Compound, Space group, Theory, Result
MgPd2V, P4/mmm, mBEEF, conventional cell volume 58.43 Å³; number of formula units Z 1; volume per atom 14.61 Å³
rhombohedral bismuth telluride, -, r²SCAN+D3(BJ), "cell volume (hexagonal axes, 15 atoms) 524.4 Å³"
La4PdPtZn2, Pmm2, HSE12s, unit-cell volume 217.7 Å³; number of atoms in the cell 8
BaCaRh6Ge4, P6/mmm, r²SCAN, unit cell volume 212.4 Å³; number of atoms in the cell 12
KLiMn3O6, C2, SevenNet-0 (machine-learned potential), cell volume 277.8 Å³; number of atoms in the cell 22
AlAs2Ga2P, I-4m2, optB88-vdW, cell volume V 271.3 Å³; number of formula units Z 2
As3GaO12SnTl2, P2_13, r²SCAN, volume of the unit cell (76 atoms) 1078 Å³
Ba2CrO6Ru, P6_3mc, PBE+U, volume of the unit cell 274.2 Å³; number of atoms in the cell 20